Formula, Symmetry, System, Method, Result
HfAgTeO6, C2/c, -, DFT (r2SCAN), energy above hull (E_hull) 80 meV atom⁻¹; cohesive energy (E_coh) 4.84 eV/atom; ρ_calc 7.09 g cm⁻³; formation energy per atom including spin-orbit coupling -1.662 eV/atom
CaGa8 intermetallic, I4/mmm, -, DFT (r2SCAN), Ca 3d projected DOS at the Fermi level (states/eV per Ca atom) 0.24; Ga 4s projected DOS at the Fermi level (states/eV per Ga atom) 0.096; Ga 4p projected DOS at the Fermi level (states/eV per Ga atom) 0.25
K3AuSn4 intermetallic, Pmmn, -, DFT (r2SCAN), lattice vibrational free energy at 50 K 15 meV atom⁻¹; lattice vibrational free energy at 100 K 5 meV atom⁻¹; lattice vibrational free energy at 200 K -28 meV atom⁻¹; lattice vibrational free energy at 298 K -74 meV atom⁻¹; lattice vibrational free energy at 600 K -258 meV atom⁻¹; lattice vibrational free energy at 1000 K -562 meV atom⁻¹
beryllium sulfide (BeS), R3m, -, DFT (r2SCAN), Kurtz–Perry effective second-harmonic generation coefficient d_KP 2.07 pm/V; d_max for E(2ω) ∥ E(ω) 3.22 pm/V; nonlinear optical Miller delta δ_M 0.034 pm/V
erbium copper sulfide (ErCu3S3), R-3, (11-23) face, DFT (r2SCAN), E_surf 0.5 J m-2
pyrochlore FeF3, -, -, r2SCAN+U, net magnetic moment μ 0.0 μB per atom
HfSnO4, Pmn21, +1% uniaxial strain along [001], DFT (LDA), cell volume per atom 12 A^3/atom
lanthanum zinc titanium oxide (La2ZnTiO6), P2_1/c, "interstitial H atom, in the growth that favours it most", r2SCAN with HSE06 band edges, "formation energy (charge +1, Fermi level at VBM) -1.33 eV; formation energy (charge -1, Fermi level at VBM) 6.18 eV"
Sc2MoRh9 intermetallic, P4/mmm, -, DFT (r2SCAN), ΔH_f -0.5 eV/atom
strontium thorium bromide (SrThBr6), Pmma, "free-standing 2D crystal, 1 layer", rev-vdW-DF2, surface electron affinity χ 4.3 eV
BaBi3 intermetallic, Cmcm, -, r2SCAN+rVV10, plasma frequency 4.97 eV; root-mean-square Fermi velocity 8.69 ×10⁵ m/s; figure of merit ρ_0λ 19.1 ×10⁻¹⁶ Ω m²; lowest free-carrier plasma energy 2.70 eV; largest principal value of ω_p 5.86 eV; ρ_0λ along the best axis 14.6 ×10⁻¹⁶ Ω m²
C12H11N2O8V, P2_1/m, -, DFT (r2SCAN), non-SOC r2SCAN band gap 2.41 eV
potassium zirconium tin selenide (K2ZrSnSe4), P2/m, -, hybrid DFT (HSE06), theoretical band gap 0.3 eV
lutetium oxide (Lu2O3), Ia-3, "interstitial Li atom, in the growth that favours it most", r2SCAN with HSE06 band edges, "formation energy (charge +1, Fermi level at VBM) -3.43 eV"
double perovskite AlSr2SbO6, -, -, DFT (r2SCAN), net magnetic moment μ 0.0 μB per atom
BaCuAs, P213, "(001) surface, 16.5 Å film", hybrid DFT (HSE06), mean nearest-neighbour distance 2.672 Å; extent of the slab's atomic coordinates along the surface normal 15.35 Å; shortest interatomic distance d_min 2.294 Å